Calculations on MnB4 (Pnnm) with HSE06 hybrid DFT yield a cell volume (Z = 2) of 70.95 Å³.